Simulation summary

PBE0 predicts that the C_Si–Al_Si pair in β-silicon nitride (remark: the host may rearrange around Al_Si–C_Si(+1)) has an ε(+/0) − Ev of 0.51 eV.
hybrid DFT (HSE06) predicts that Pt vacancy in Na2PtH6 (Fm-3m) (remark: further charges may be stable) has an ε(2+/0) − Ev of 3.48 eV and an Ec − ε(2+/0) of 1.12 eV.
hybrid DFT (HSE06) predicts that the O_i–S_O pair in m-hafnia (remark: S_O–O_i(0) has rearranged away from the named sites) has an ε(0/2-) − Ev of 3.19 eV and an Ec − ε(0/2-) of 2.50 eV.
r²SCAN with HSE06 band edges predicts that a Sr_Ag center in AgGa3As2Se2 (P-4m2) has an ε(+/0) − Ev of 0.93 eV and an Ec − ε(+/0) of 0.01 eV.
hybrid DFT (HSE06) predicts that a Ta_Hf center in amorphous HfSiO (atomic ratio Hf:Si:O = 16.7:16.7:66.7) (mean over sites) (remark: this method failed its lab check; a learned potential made the glass) has an ε(+/0) − Ev of 4.52 eV, an Ec − ε(+/0) of 1.42 eV, an ε(0/-) − Ev of 5.06 eV, an Ec − ε(0/-) of 0.88 eV, an ε(+/-) − Ev of 4.79 eV and an Ec − ε(+/-) of 1.15 eV.
r²SCAN with HSE06 band edges predicts that Li on Mg's site in dolomite CaMg(CO3)2 (R-3) (remark: further charges may be stable) has an ε(0/-) − Ev of 1.88 eV and an Ec − ε(0/-) of 5.33 eV.
hybrid DFT (HSE06) gives a V_Si center in wadsleyite (magnesium orthosilicate) (Imma) (remark: further charges may be stable) an ε(3-/4-) − Ev of 3.26 eV and an Ec − ε(3-/4-) of 3.37 eV.
DD-RSH-CAM predicts that a H_i center in hafnium zirconium oxide HfZr3O8 (P1) has an ε(+/-) − Ev of 4.69 eV and an Ec − ε(+/-) of 1.86 eV.